Calculated properties

formula & symmetry & case & theory & result \\
\hline
ZrMo$_2$B$_4$ & Immm, #71 & - & r2SCAN & ħω_p 5.52 eV; root-mean-square Fermi velocity 5.98 ×10⁵ m/s; ρ$_{0λ}$ product 10.3 ×10⁻¹⁶ Ω m²; ħω_p,min 5.26 eV; maximum Drude plasma frequency 5.67 eV; resistivity × MFP along the best axis 9.94 ×10⁻¹⁶ Ω m² \\
Pt$_3$S$_3$TeSe$_2$ & Cm, #8 & -0.8% isotropic strain within the (001) plane & HSEsol & calculated bandgap 0.0 eV \\
Pt$_{11}$In$_5$ & P2/m, #10 & - & r2SCAN & total DOS at the Fermi energy calculated with SOC 0.41 per eV per atom \\
Cr$_2$SeS$_2$ & Immm, #71 & - & r2SCAN & b-axis hole effective mass 0.45 m_e; effective mass of holes in the a direction 0.76 m_e; c-axis hole effective mass 1.9 m_e \\